Crystal; Space group; Theory; Remark; Result
CuSi2BAs4; I-42m; r2SCAN meta-GGA; -; conventional cell volume (Z = 2) 296.8 Å³
CaBN; Cmcm; r2SCAN meta-GGA; -; "conventional cell volume 150.6 Å³; number of atoms in the cell 12"
Be2ZnHgSe4; I-4; PET-OMat-S (machine-learned potential); -; "conventional cell volume 345.4 Å³; number of formula units Z 2; volume per atom 21.59 Å³"
PtAg; R-3m; DFT (PBEsol); -; conventional cell volume (hexagonal axes, Z = 6) 187.3 Å³
ScZrCSe; P-3m1; r2SCAN meta-GGA; -; "conventional cell volume 131.6 Å³; number of formula units Z 2; volume per atom 16.45 Å³"
Mn2RhAl; I4/mmm; r2SCAN meta-GGA; -; "conventional cell volume 112.2 Å³; number of atoms in the cell 8; volume per atom 14.02 Å³"
MgGaIO6; P-31c; r2SCAN meta-GGA; -; "conventional cell volume (18 atoms) 196.7 Å³; volume per atom 10.93 Å³"
Hf4MoPd; P4/mmm; DFT (PBEsol); -; "conventional cell volume 112.3 Å³; number of atoms in the cell 6"
Ir3Co; Imm2; MACE-MPA-0 (machine-learned potential); -; "conventional cell volume 109.5 Å³; number of formula units Z 2"
Lu2Si2O7; C2/m; DFT (PBE); doubtful; "conventional cell volume 283.7 Å³; number of atoms in the cell 22"
Cs4Br3I; Cmmm; PET-MAD-S 1.6 (machine-learned potential); -; "conventional cell volume 820.4 Å³; number of formula units Z 2"
FeBr2 (ferrous bromide); P-3m1; r2SCAN meta-GGA; -; conventional cell volume (3 atoms) 79.59 Å³
Fe2Pd3Ni; C2/m; DFT (PBEsol); -; conventional cell volume (Z = 2) 157.1 Å³
tetragonal KN3; I4/mcm; r2SCAN meta-GGA; -; conventional cell volume (16 atoms) 260.8 Å³
NbTi5O12; C2/m; DFT (PBEsol); -; "conventional cell volume (36 atoms) 381.3 Å³; volume per atom 10.59 Å³"
LiTlHgSe2; P42/mmc; r2SCAN+rVV10; -; "conventional cell volume (Z = 2) 248.8 Å³; volume per atom 24.88 Å³"